formula & symmetry & case & method & energy of the lowest unoccupied d state above the CBM (G0W0 from r2SCAN) [eV] \\
\hline
KMnS2 & C2/c & start: r²SCAN & spin-polarised G0W0 from r2SCAN & 0.00 \\